AlInPSb [P21/m, No. 11]
functional: PBEsol
cell volume V: 177.0 Å³
number of formula units Z: 2

Al2InAs3 [Imm2, No. 44]
functional: LDA
cell volume V: 286.8 Å³
number of formula units Z: 2

Zr3GeSi2N8 [Pm]
functional: PBEsol
unit-cell volume (14 atoms): 190.2 Å³
volume per atom: 13.59 Å³

BeMgGe2P4 [I-4, No. 82]
functional: r2SCAN
unit-cell volume (Z = 2): 315.6 Å³

Cu5PtNi2 [I4/mmm, No. 139]
functional: r2SCAN
unit-cell volume: 187.4 Å³
number of formula units Z: 2

MgTlF3 fluoroperovskite
functional: r2SCAN
unit cell volume: 67.95 Å³
number of formula units Z: 1

HgLi2Cl3I [P1, No. 1]
functional: rev-vdW-DF2
conventional cell volume (Z = 1): 194.5 Å³
volume per atom: 27.79 Å³

TlSr3 [P4/mmm, No. 123]
functional: PET-OMat-S (machine-learned potential)
cell volume V: 179.3 Å³
number of atoms in the cell: 4
volume per atom: 44.83 Å³

Sc3Cu3SiSe8 [P-4, No. 81]
functional: PET-MAD-S 1.6 (machine-learned potential)
volume of the conventional unit cell: 369.7 Å³
number of atoms in the cell: 15

Cs4Ba5Na3 [Amm2]
functional: MACE-MPA-0 (machine-learned potential)
unit-cell volume: 1793 Å³
number of formula units Z: 2
volume per atom: 74.71 Å³

HfTe2 [R-3m, No. 166]
functional: r²SCAN+D3(BJ)
cell volume V (hexagonal axes): 283.9 Å³
number of formula units Z: 3
volume per atom: 31.55 Å³

Ir2ZrBa4O12 [R-3m, No. 166]
functional: r2SCAN
volume of the unit cell (hexagonal axes): 808.8 Å³
number of formula units Z: 3

AgZr2H2 [I4/mmm, No. 139]
functional: r²SCAN+D3
conventional cell volume: 133.6 Å³
number of atoms in the cell: 10

Ga2AlCu6Mg3 [C2/m, No. 12]
functional: LDA
cell volume (Z = 2): 319.7 Å³

HgPbSTe [Cm, No. 8]
functional: PET-MAD-S 1.6 (machine-learned potential)
unit-cell volume: 474.4 Å³
number of formula units Z: 4

Al2MgO4 spinel
functional: B3LYP
unit cell volume: 535.4 Å³
number of atoms in the cell: 56
volume per atom: 9.560 Å³

Cu2BaGeS4 [P3121, No. 152]
functional: r2SCAN
unit cell volume: 519.1 Å³
number of atoms in the cell: 24

HfIr3Al2 [P4/mmm]
functional: r2SCAN
unit cell volume (Z = 1): 88.02 Å³
volume per atom: 14.67 Å³

ZrHf3O8 [Cmmm]
functional: LDA
volume of the unit cell: 293.8 Å³
number of formula units Z: 2

PbW3 [P4/mmm, No. 123]
functional: r2SCAN
conventional cell volume (12 atoms): 235.4 Å³

CuPdS2 [Pmna]
functional: r2SCAN
unit-cell volume: 146.8 Å³
number of formula units Z: 2

Rh3Ir4 [Fmmm, No. 69]
functional: PBEsol
volume of the unit cell: 386.9 Å³
number of atoms in the cell: 28

Cr2KF7 [Cmmm, No. 65]
functional: PBEsol
remark: not the ground state
volume of the conventional unit cell: 255.1 Å³
number of formula units Z: 2
volume per atom: 12.75 Å³

P [P2/m, No. 10]
functional: r²SCAN+D3(BJ)
conventional cell volume (4 atoms): 79.61 Å³

Bi2Li4RbCs [Pmm2, No. 25]
functional: AM05
unit cell volume: 259.4 Å³
number of atoms in the cell: 8

B2NSb [P-3m1, No. 164]
functional: rev-vdW-DF2
unit-cell volume (4 atoms): 47.05 Å³

VTaCB [P-6m2]
functional: r2SCAN
cell volume V (Z = 1): 50.10 Å³

PaO2F [Fm-3m, No. 225]
functional: r2SCAN
unit-cell volume: 164.3 Å³
number of formula units Z: 4
volume per atom: 10.27 Å³

Pd8Ni2Fe [C2/m, No. 12]
functional: r2SCAN
volume of the conventional unit cell (22 atoms): 310.2 Å³

NpAgCsS3 [Cmcm, No. 63]
functional: r²SCAN+rVV10
unit cell volume (Z = 4): 649.0 Å³
volume per atom: 27.04 Å³

SnSF2 [P4/mmm, No. 123]
functional: r²SCAN+SOC
cell volume V (Z = 1): 82.34 Å³

ordered AlAs0.5Sb0.5 [R3m, No. 160]
functional: LDA
unit cell volume (hexagonal axes): 303.5 Å³
number of atoms in the cell: 12